Computed values

When Cu2AlBS4 [I-4] is calculated with DFT (r2SCAN), the RMS displacement per Cartesian direction of Cu atoms at 0 K is 5.0 pm and the RMS displacement per Cartesian direction of Cu atoms at 300 K is 10.8 pm. When RbBiO2 [C2/c] is calculated with DFT (r2SCAN), the RMS displacement per Cartesian direction of O atoms at 0 K is 6.5 pm, the RMS displacement per Cartesian direction of O atoms at 300 K is 13.1 pm, the RMS displacement per Cartesian direction of Rb atoms at 0 K is 5.1 pm, the RMS displacement per Cartesian direction of Rb atoms at 300 K is 13.3 pm, the RMS displacement per Cartesian direction of Bi atoms at 0 K is 3.6 pm and the RMS displacement per Cartesian direction of Bi atoms at 300 K is 11.5 pm. When tetragonal AgZn2AlTe4 [I-42m] is calculated with DFT (r2SCAN), the RMS displacement per Cartesian direction of Al atoms at 0 K is 5.4 pm, the RMS displacement per Cartesian direction of Al atoms at 300 K is 11.0 pm, the RMS displacement per Cartesian direction of Zn atoms at 0 K is 5.1 pm, the RMS displacement per Cartesian direction of Zn atoms at 300 K is 12.8 pm, the RMS displacement per Cartesian direction of Ag atoms at 0 K is 5.0 pm and the RMS displacement per Cartesian direction of Ag atoms at 300 K is 15.1 pm.